Calculations on the barium lanthanum tantalum arsenide Ba$_2$LaTaAs$_5$ (#11) with DFT (r2SCAN) yield a cell volume V of 476.6 Å³, a number of formula units Z of 2 and a volume per atom of 26.48 Å³.
With r2SCAN+rVV10, we obtain for the lithium strontium antimonide Li$_4$SrSb$_2$ (#166) a volume of the conventional unit cell (hexagonal axes, 21 atoms) of 482.6 Å³.
With hybrid DFT (HSE06), we obtain for LaBi$_2$O$_4$Br (#123) a volume of the conventional unit cell (8 atoms) of 148.0 Å³.
Calculations on the rubidium mercury palladium chloride Rb$_2$HgPdCl$_6$ (#139) with r2SCAN+rVV10 yield a unit-cell volume of 557.0 Å³, a number of formula units Z of 2 and a volume per atom of 27.85 Å³.
Calculations on rocksalt ScN (#225) with DFT (PBE) yield a cell volume V (8 atoms) of 92.22 Å³.
With MACE-MPA-0 (machine-learned potential), we obtain for monoclinic ZrO$_2$ a cell volume V (12 atoms) of 147.7 Å³.
With DFT (r2SCAN), we obtain for intermetallic CuAu$_6$In (#38) a unit cell volume (16 atoms) of 277.1 Å³.
Calculations on intermetallic CaPd$_5$ (#191) with DFT (r2SCAN) yield a cell volume V of 107.4 Å³, a number of formula units Z of 1 and a volume per atom of 17.90 Å³.